Crystal; Space group; Case; Method; Remark; Result
LiO8; Cm; -; LAK; doubtful: it includes the strain energy of another functional's geometry; ΔH_f -0.24 eV atom⁻¹
CaAlAsO; P63mc; -; HSE06 hybrid DFT; -; theoretical bandgap energy 2.86 eV
Ca2Fe(BO3)2; P-1; -; HSE06 hybrid DFT; -; theoretical bandgap energy 3.88 eV
L10 TaIr; -; +0.5% uniaxial strain along [100]; GGA-PBEsol; without LO-TO splitting; highest Γ-point phonon frequency 178 1/cm